DFT results

Task: estimate the derived from r²SCAN and from the RPA on the volume (on r²SCAN's orbitals) result for BaSb₂Th in I4₁/amd, #141.
Answer: contraction due to the RPA correction 3.7 %